We ran DFT (PBEsol) on Al2Au8Mg (C2/m) and found that its unit-cell edge length a is 14.50 Å, its lattice parameter b is 4.039 Å, its unit-cell parameter c is 6.573 Å, its D_calc is 15.09 g/cm3, its mean nearest-neighbor separation is 2.695 Å and its interaxial angle β in the conventional cell is 108.9 deg.